antifluorite dilithium selenide (space group No. 225) | rev-vdW-DF2 | conventional cell volume 214.0 Å³ | number of formula units Z 4
HfSi5N8 (space group C2/m) | r2SCAN meta-GGA | conventional cell volume 622.2 Å³ | number of formula units Z 4 | volume per atom 11.11 Å³
Rh (space group Fm-3m) | DFT (PBEsol) | conventional cell volume (4 atoms) 53.77 Å³
triclinic C4H8N10O8 (space group No. 2) | rVV10 | conventional cell volume 289.6 Å³ | number of atoms in the cell 30